When AcFeO3 (space group Imma) is calculated with r2SCAN meta-GGA, the unit cell volume (20 atoms) is 252.0 Å³.
When chalcopyrite CuInSe2 (space group I-42d) is calculated with PBE+D4, the unit cell volume is 394.9 Å³ and the number of formula units Z is 4.
When Y2LiC3O9F (space group P-6m2, no. 187) is calculated with r2SCAN meta-GGA, the unit cell volume (Z = 1) is 166.5 Å³.
We ran MACE-MPA-0 (machine-learned potential) on half-Heusler NiMgSb (space group F-43m, no. 216) and found that its unit cell volume is 227.6 Å³ and its number of formula units Z is 4.
We ran vdW-DF2 on TaTl3S4 (space group I-43m, no. 217) and found that its unit cell volume is 517.6 Å³ and its number of atoms in the cell is 16.
We ran HSE06 hybrid DFT on SnCdLu6O12 (space group P1, no. 1) and found that its unit cell volume (20 atoms) is 277.8 Å³.
We ran r2SCAN+D4 on Bi2NbHf (space group P4mm, no. 99) and found that its unit cell volume (Z = 1) is 104.7 Å³.
We ran r2SCAN+U on CsFe4Al7O17 (space group P63/mmc) and found that its unit cell volume is 671.6 Å³, its number of atoms in the cell is 58 and its volume per atom is 11.58 Å³.